{"formula": "Na3SbSeS3", "sg": "#161", "xc": "r2SCAN+rVV10", "hydrostatic piezoelectric strain constant [pC/N]": 10.0, "minimum principal strain per unit electric field along the polar axis [pC/N]": -6.2, "largest shear piezoelectric strain constant [pC/N]": 24.1, "maximum thickness-shear electromechanical coupling coefficient k² [%]": 6.7}
{"formula": "Cu2V3Sb(PO4)6", "sg": "P1", "xc": "r2SCAN+U", "slope of ln(magnetic moment) vs. ln(volume)": -0.12, "bulk modulus B [GPa]": 90.9}
{"formula": "C6H2B2Cl2S4", "sg": "#2", "case": "under 2 GPa pressure", "xc": "HSE06+D3", "calculated Eg (direct) [eV]": 4.104}
{"formula": "Sr4NiFe3O12", "sg": "Im-3m", "xc": "r2SCAN", "mean-field transition temperature TMF [K]": 1030, "Weiss temperature θW [K]": 1030, "magnon energy bandwidth [meV]": 193}
{"formula": "Ti2TaAuC", "sg": "P4/mmm", "xc": "r2SCAN", "volume per atom [Å3/atom]": 14.8}
{"formula": "Pb2CrF7", "sg": "P21/c", "xc": "r2SCAN+U", "2p orbital population per F atom (occupied states)": 5.6, "centroid of the occupied F 2p PDOS (E_VBM = 0) [eV]": -3.71}
{"formula": "SnAlZnSc", "sg": "#47", "case": "119Sn Mössbauer spectrum", "xc": "r2SCAN", "Sn IS vs. CaSnO3 or SnO2 [mm/s]": 1.82, "quadrupole splitting ΔEQ of Sn [mm/s]": -1.29, "principal EFG component Vzz at the Sn site [×10²¹ V/m²]": 15.5, "ηQ(Sn)": 0.02}
{"formula": "Ti2PtO6", "sg": "#15", "xc": "r2SCAN", "density ρ [g/cm³]": 6.14, "energy relative to the most stable decomposition products [meV/atom]": 114, "E_coh [eV per atom]": 5.88}
{"formula": "NpCs3Cl8", "sg": "#9", "xc": "r2SCAN+U", "centroid of the occupied Cl 3p PDOS (E_VBM = 0) [eV]": -1.49}
{"formula": "AuAc4S7", "sg": "#12", "xc": "r2SCAN+rVV10", "Bader volume averaged over Au sites [Å³]": 25.0, "Bader volume averaged over Ac sites [Å³]": 24.4, "Bader volume averaged over S sites [Å³]": 28.9}
{"formula": "face-centered cubic Pd(100)/skutterudite IrAs3(100) interface", "xc": "r2SCAN+rVV10", "remark": "this method failed a lab check: work of separation", "interface separation energy [J/m²]": 3.31}
{"formula": "P212121 As2O5(100) on Fm-3m SnF3(100)", "xc": "r2SCAN+rVV10", "interface separation energy [J/m²]": 0.869, "minimum interfacial distance [Å]": 2.02, "interfacial dipole [eV]": 0.423}